Within DFT (PBEsol), Si2GeSn [R3m] is found to have a unit-cell volume (hexagonal axes) of 287.6 Å³, a number of formula units Z of 3 and a volume per atom of 23.96 Å³.
Within PET-OMat-S (machine-learned potential), Nb$_{5}$V$_{2}$ [R$\bar{3}$m, #166] is found to have a unit-cell volume (hexagonal axes, Z = 3) of 357.0 Å³ and a volume per atom of 17.00 Å³.
lead zirconium oxide [P4mm, #99] was studied in r2SCAN meta-GGA, where its unit-cell volume (Z = 1) equals 72.86 Å³.
Within r2SCAN meta-GGA, LaGaN$_{2}$ [Pbca, #61] is found to have a unit-cell volume (Z = 16) of 942.1 Å³.
ordered Mg$_{0.75}$Zn$_{0.25}$O [P$\bar{4}$3m, #215] was studied in rigid-ion Morse (force field), where its unit-cell volume (8 atoms) equals 96.02 Å³ and its volume per atom equals 12.00 Å³.
Within DFT (PBE), ZnSnO3 [C2/m] is found to have a unit-cell volume (20 atoms) of 284.0 Å³.
Within MACE-MPA-0 (machine-learned potential), LaPd$_{2}$Sb$_{2}$ [P4/nmm, #129] is found to have a unit-cell volume (Z = 2) of 232.7 Å³ and a volume per atom of 23.27 Å³.
Within DFT (PBE), ordered Ge$_{0.4}$Si$_{0.6}$ [Imm2, #44] is found to have a unit-cell volume (20 atoms) of 432.9 Å³ and a volume per atom of 21.64 Å³.
N-phase sodium niobium oxide was studied in PET-OMat-S (machine-learned potential), where its unit-cell volume (hexagonal axes) equals 377.7 Å³ and its number of formula units Z equals 6.
Within r2SCAN meta-GGA, MgCu3B [Pm-3m] is found to have a unit-cell volume of 62.32 Å³ and a number of atoms in the cell of 5.
Mg$_{2}$Hg$_{2}$STe$_{3}$ [Pmm2, #25] was studied in MACE-MPA-0 (machine-learned potential), where its unit-cell volume equals 265.8 Å³ and its number of formula units Z equals 1.
Sn$_{2}$GeO$_{6}$ [P4$_{2}$/mnm, #136] was studied in r2SCAN+rVV10, where its unit-cell volume equals 198.5 Å³, its number of formula units Z equals 2 and its volume per atom equals 11.03 Å³.
AgCuSb$_{2}$ [Amm2, #38] was studied in DFT (PBEsol), where its unit-cell volume (Z = 2) equals 182.2 Å³ and its volume per atom equals 22.78 Å³.
Within mBEEF, Hf$_{2}$NbMo$_{3}$ [R$\bar{3}$m, #166] is found to have a unit-cell volume (hexagonal axes) of 322.3 Å³, a number of formula units Z of 3 and a volume per atom of 17.90 Å³.
Within SevenNet-0 (machine-learned potential), Ca$_{4}$PbO$_{5}$ [I4, #79] is found to have a unit-cell volume of 301.5 Å³ and a number of atoms in the cell of 20.
YNiZn [Pnma, #62] was studied in r2SCAN meta-GGA, where its unit-cell volume equals 210.7 Å³, its number of atoms in the cell equals 12 and its volume per atom equals 17.56 Å³.